DFT results

BBe$_{16}$C$_{7}$ (#166) was studied in r2SCAN, where its unit cell volume (hexagonal axes, Z = 3) equals 493.9 Å³ and its volume per atom equals 6.860 Å³.

La$_{3}$Mg$_{4}$Y (#123) was studied in HSEsol, where its unit cell volume equals 237.9 Å³ and its number of formula units Z equals 1.

Within HSE12s, CuInTi$_{2}$ (#123) is found to have a unit cell volume (4 atoms) of 67.57 Å³.

As$_{4}$Hf$_{2}$NiPd$_{3}$Zr (#6) was studied in r2SCAN, where its unit cell volume equals 192.1 Å³, its number of formula units Z equals 1 and its volume per atom equals 17.46 Å³.